Y₂Ni₃CuAl₄ [P4̄m2]
functional: DFT (r2SCAN)
absorption of a small sphere in water (400 to 700 nm): 27 μm²/μm³
absorption of a small sphere in water (700 to 1350 nm): 5.5 μm²/μm³

CoS2 [Pnnm]
functional: DFT (r2SCAN)
states at the Fermi level per eV per atom of its element (Co 3d): 0.48
states at the Fermi level per eV per atom of its element (S 3p): 0.22

MoCr₄Al [F4̄3m], +0.75% uniaxial strain along [110]
functional: MS1
density of states within about 0.2 eV of the Fermi level: 0.519 states/eV per atom
energy relative to the unstrained cell: 0.580 meV/atom
uniaxial stress, positive in tension: 2.006 GPa

CdHgZn₂S₄ [Ama2]
functional: N12
calculated band gap: 1.14 eV